- triclinic Cd2Ge2PBi2As in P1, No. 1: SevenNet-l3i5 (machine-learned potential) mean atomic volume 30 Å^3/atom
- orthorhombic WO2Cl2 (tungsten dichloride dioxide) in Pmc21, No. 26: r2SCAN and r2SCAN+rVV10 (remark: signs depend on the cell's orientation) electro-optical coefficient r33 28.1 pm/V, electro-optical coefficient r13 3.79 pm/V, electro-optical coefficient r51 0.87 pm/V, electro-optical coefficient r42 0.69 pm/V, electro-optical coefficient r23 0.19 pm/V
- rhombohedral Na4Ce3TbS8 in R-3m, No. 166: r²SCAN minimum terbium–sulfur bond distance d_min 2.79 Å, minimum cerium–sulfur bond distance d_min 2.85 Å, minimum sodium–sulfur bond distance d_min 2.95 Å
- Al2O3–crystalline HfTa interface, interfacial oxygen 2 nm⁻²: r2SCAN with HSE06 band edges (remark: a learned potential made the glass; doubtful) hole injection barrier 4.766 eV
- rhombohedral RbDyS2 in R-3m, No. 166, T = 600 K: r2SCAN+rVV10 frequency below which phonons contribute 50% of κL 55 cm-1, frequency below which phonons contribute 90% of κL 106 cm-1
- Ge3Si in Pmma, +3% biaxial strain in the (010) plane, other dimensions held: rVV10 lowest zone-centre optic mode frequency (negative when imaginary) 66.82 cm-1
- C6H4Cl2MnN2 in P21/c: HSE theoretical minimum direct band gap 3.42 eV
- monoclinic AgC5O3NH4S in C2, No. 5: r2SCAN with spin–orbit coupling valence-band spin-splitting energy 2 meV, spin-splitting energy ΔE (CB) 0.00 meV
- tetragonal IrCu7 in P4/mmm, No. 123, shear strain of +5.4% between the [100] and [001] directions: GGA-PBEsol D(E) averaged from about 0.2 eV below to about 0.2 eV above EF 0.461 states/eV per atom, energy difference ΔE with respect to the unstrained lattice 10.77 meV/atom, τ 5.459 GPa
- monoclinic Ti6CP2 in C2/m, No. 12: r²SCAN optical absorption per unit volume of a small spherical particle in water between 400 and 700 nm 14 μm²/μm³, optical absorption per unit volume of a small spherical particle in water between 700 and 1350 nm 5.1 μm²/μm³
- Ba2Cu3O6 in P2/m: r²SCAN B/G 3.43, longitudinal speed of sound 4.54 km s⁻¹, vt 2.08 km s⁻¹, mean sound speed 2.34 km s⁻¹, Debye temperature 279 K, lower limit of lattice thermal conductivity 0.77 W/(m K)
- orthorhombic CaYO(BO3) in Pnma, No. 62, T = 300 K: r²SCAN frequency below which phonons contribute 50% of κL 77 cm-1, frequency below which phonons contribute 90% of κL 224 cm-1
- cubic Hf3N4 in I-43d, interstitial Hf: r2SCAN with HSE06 band edges (remark: further charges may be stable) 0–0 transition energy for hole capture starting from charge state +3 1.20 eV, relaxation energy for hole capture in charge state +3 0.34 eV, mean energy of the phonons coupled to hole capture by a centre of charge +3 65 meV, classical barrier ΔEb for non-radiative hole capture in the +3 charge state 0.54 eV, photoluminescence peak energy for radiative recombination of a valence-band hole with the defect in charge state +3 0.86 eV, emission bandwidth at 300 K for hole capture by a center of charge +3 0.38 eV
- trigonal AcAgMo2O8 in P-3m1, No. 164: r²SCAN minimum molybdenum–oxygen bond distance d_min 1.71 Å, minimum actinium–oxygen bond distance d_min 2.49 Å, minimum silver–oxygen bond distance d_min 2.55 Å
- antifluorite Mg2Ge in Fm-3m, interstitial Ge: HSE (remark: further charges may be stable) (+1/+2) CTL above the VBM 0.48 eV, (+1/+2) CTL below the CBM 0.04 eV, (0/+1) CTL above the VBM 0.51 eV, (0/+1) CTL below the CBM 0.00 eV
- beta-gallium(II) sulfide: r2SCAN+rVV10 and r2SCAN mean LO phonon frequency ωLO 43 meV
- BaAg2SnSeS3 in P1, Ba vacancy, in the growth that favours it most: r2SCAN+rVV10 with HSE06 band edges formation energy (EF = Eg/2) -0.02 eV
- MgSiAsP in Cc, electrons: HSE06 with spin–orbit coupling Seebeck coefficient at 300 K and a carrier concentration of 1e+18 cm⁻³ -356 μV/K, Seebeck coefficient at 300 K and a carrier concentration of 1e+19 cm⁻³ -171 μV/K, Seebeck coefficient at 300 K and a carrier concentration of 1e+20 cm⁻³ -50 μV/K
- double perovskite strontium copper tungstate: r²SCAN 3d orbital population per Cu atom (occupied states) 9.2, VBM-referenced center of mass of the occupied Cu 3d partial DOS -2.24 eV, 5d orbital population per W atom (occupied states) 3.1, VBM-referenced center of mass of the occupied W 5d partial DOS -5.22 eV, 2p orbital population per O atom (occupied states) 5.1, VBM-referenced center of mass of the occupied O 2p partial DOS -3.19 eV
- rhombohedral KLi2CeBr6 in R3, No. 146: r2SCAN+U E above hull 45 meV/atom, calculated density 3.66 g cm⁻³
- orthorhombic AgAuF4 (silver tetrafluoroaurate) in Fddd, No. 70: r²SCAN shear elastic modulus 13.7 GPa, elastic modulus (E) 36.5 GPa, Poisson ratio 0.34, calculated density 7.01 g cm⁻³, incompressibility K 33.1 GPa, universal anisotropy factor AU 1.3
- monoclinic YTa3N6 in P21/m, No. 11, neutral vacancy on the Y sublattice (V_Y), Y-rich conditions: r²SCAN ΔEf without atomic relaxation 10.34 eV, Δμ_tot 1 μB
- tetragonal K3Mn2Cl2F5 in I4/mmm, No. 139: r2SCAN+U spacing between the uppermost valence band and the next one of like spin 0.00 eV
- 1T-PdSe2 in P-3m1, +1% uniaxial strain along [1-100]: HSEsol theoretical band gap 0.0 eV; vs experimental value: PdSe2 (orthorhombic, Pbca): band gap 0.4 eV (polycrystal, thermal gap, p-type)